compound & space group & theory & result & experiment \\
\hline
ZrSrO₃ & #194 & r2SCAN & crystallographic density Dx 5.08 g/cm³; decomposition energy (negative if stable) 123 meV atom⁻¹; cohesive energy Ec 6.66 eV/atom & ZrSrO3 (Pnma): density 5.48 g/cm³ \\
Cr₃InMg₂S₈ & #166 & HSE06 & calculated minimum direct band gap 2.74 eV; calculated band gap in the presence of spin-orbit coupling 2.68 eV & - \\
Zn₃Ga₃Si₂TaO₁₄ & #150 & MACE-MPA-0 (machine-learned potential) & formation enthalpy -2.2 eV/atom & - \\
Ca4Al6WO16 & I-43m & PBE+U & bulk modulus 82 GPa & Ca4Al6WO16 (sodalite type): bulk modulus 59 GPa \\